{"compound": "CaLaGa3S7", "space_group": "P21", "method": "r²SCAN", "bulk over shear modulus": 2.33, "longitudinal sound speed [km/s]": 4.84, "transverse sound speed [km/s]": 2.53, "mean sound speed [km/s]": 2.83, "Debye temperature [K]": 292, "minimum lattice thermal conductivity [W/(m K)]": 0.66}